First-principles data

| Crystal | Symmetry | Method | Result |
|---|---|---|---|
| intermetallic La2MgSn9 | P4/mmm, tetragonal | r2SCAN meta-GGA | energy above hull 74 meV/atom; cohesive energy 3.58 eV/atom; states at Fermi level 0.52 per eV per atom; unenhanced Sommerfeld coefficient 14.6 mJ/(mol K²); density 7.04 g/cm³; formation energy with spin-orbit coupling -0.331 eV/atom |
| intermetallic LaPtZnAl2 | P4/nmm, tetragonal | r2SCAN meta-GGA | energy above hull 0.0 meV/atom; cohesive energy 4.53 eV/atom; states at Fermi level 0.52 per eV per atom; unenhanced Sommerfeld coefficient 6.15 mJ/(mol K²); density 7.57 g/cm³; formation energy with spin-orbit coupling -0.871 eV/atom |
| Sc7Co2Te2 | Imm2 | r2SCAN meta-GGA | energy above hull 30 meV/atom; cohesive energy 4.42 eV/atom; states at Fermi level 0.66 per eV per atom; unenhanced Sommerfeld coefficient 17.2 mJ/(mol K²); density 4.87 g/cm³ |
| Sc4NS | C2/m | r2SCAN meta-GGA | energy above hull 85 meV/atom; cohesive energy 5.33 eV/atom; states at Fermi level 0.35 per eV per atom; unenhanced Sommerfeld coefficient 4.98 mJ/(mol K²); density 3.39 g/cm³ |
| Sr3Au4 | Immm | r2SCAN meta-GGA | energy above hull 0.0 meV/atom; cohesive energy 3.54 eV/atom; states at Fermi level 0.43 per eV per atom; unenhanced Sommerfeld coefficient 7.14 mJ/(mol K²); density 8.88 g/cm³; formation energy with spin-orbit coupling -0.802 eV/atom |
| calcium yttrium silicide CaYSi3 | Cmcm, orthorhombic | r2SCAN meta-GGA | energy above hull 74 meV/atom; cohesive energy 4.60 eV/atom; states at Fermi level 0.53 per eV per atom; unenhanced Sommerfeld coefficient 6.25 mJ/(mol K²); density 3.42 g/cm³ |
| intermetallic LaPt4Al3 | R-3m, rhombohedral | r2SCAN meta-GGA | energy above hull 0.0 meV/atom; cohesive energy 5.85 eV/atom; states at Fermi level 0.26 per eV per atom; unenhanced Sommerfeld coefficient 4.80 mJ/(mol K²); density 11.73 g/cm³; formation energy with spin-orbit coupling -1.143 eV/atom |
| SrAcOsO6 | P-31c | r2SCAN meta-GGA | energy above hull 97 meV/atom; cohesive energy 5.66 eV/atom; states at Fermi level 0.50 per eV per atom; unenhanced Sommerfeld coefficient 10.53 mJ/(mol K²); density 7.15 g/cm³; formation energy with spin-orbit coupling -2.273 eV/atom |